Calculated properties

formula & space group & system & method & result \\
\hline
LuCoZn & Imma & - & WC & density of states within about 0.2 eV of the Fermi energy 0.643 states/eV per atom \\
molybdenum diphosphide & Cmc2$_{1}$ & -1.5% uniaxial deformation along [100], cell otherwise fixed & DFT-r2SCAN & density of states within about 0.2 eV of the Fermi energy 0.150 states/eV per atom; E$_{strain}$ 3.365 meV atom⁻¹; uniaxial stress (tension positive) -5.006 GPa \\
cobalt digermanide & C2/m & - & DFT-r2SCAN & density of states within about 0.2 eV of the Fermi energy 0.462 states/eV per atom \\
Eu2O2S & P-3m1 & - & LDA (VWN) & density of states within about 0.2 eV of the Fermi energy 1.920 states/eV per atom; spin polarization near the Fermi level 100 %; highest spin magnetic moment among all atomic sites 6.139 μ_B \\
CsCl-type IrAl & - & ε_[001] = -1.5%, uniaxial & DFT-PBEsol & density of states within about 0.2 eV of the Fermi energy 0.329 states/eV per atom; Fermi-surface average of v$_{F}$ 3.252 10⁵ m/s; E$_{strain}$ 2.708 meV atom⁻¹; uniaxial stress (tension positive) -4.478 GPa \\
α-diplatinum silicide & - & ε_[110] = -1%, uniaxial & DFT (LDA) & density of states within about 0.2 eV of the Fermi energy 0.244 states/eV per atom; Fermi-surface average of v$_{F}$ 10.83 10⁵ m/s \\
InNiSb & F-43m & - & DFT-PBEsol & density of states within about 0.2 eV of the Fermi energy 0.365 states/eV per atom; Fermi-surface average of v$_{F}$ 7.487 10⁵ m/s; VRH shear modulus G 37.45 GPa; modulus of elasticity (Hill average) 99.43 GPa; c$_{11}$ 157.5 GPa; c$_{12}$ 65.47 GPa \\
CaFeIrP$_{2}$ & I-4m2 & (100)-oriented surface, 7.8 Å thin film & DFT-r2SCAN & density of states within about 0.2 eV of the Fermi energy 0.606 states/eV per atom \\
MoAl$_{2}$Cu & P4/mmm & - & DFT-r2SCAN & density of states within about 0.2 eV of the Fermi energy 0.501 states/eV per atom; ħω_p (directional average) 6.366 eV; unscreened plasma energy in the basal plane 6.247 eV; c-axis Drude plasma frequency 6.596 eV; orientationally averaged ρλ figure of merit 8.426 10⁻¹⁶ Ω m²; basal-plane ρλ 8.524 10⁻¹⁶ Ω m² \\
WNi$_{4}$ & I4/m & - & DFT-r2SCAN & density of states within about 0.2 eV of the Fermi energy 0.875 states/eV per atom; ħω_p (directional average) 3.286 eV; unscreened plasma energy in the basal plane 2.877 eV; c-axis Drude plasma frequency 3.981 eV; orientationally averaged ρλ figure of merit 12.14 10⁻¹⁶ Ω m²; basal-plane ρλ 15.16 10⁻¹⁶ Ω m² \\
ZrTi$_{3}$Nb$_{3}$ & - & film, in (001) orientation,, about 15 Å thick, orientation given in the ordered crystal's axes, with scandium in place of the outermost zirconium & DFT-r2SCAN & density of states within about 0.2 eV of the Fermi energy 1.385 states/eV per atom \\
Ti$_{3}$Ga & - & film, in (111) orientation,, ca. 9 Å thick & vdW-DF-cx & density of states within about 0.2 eV of the Fermi energy 1.480 states/eV per atom \\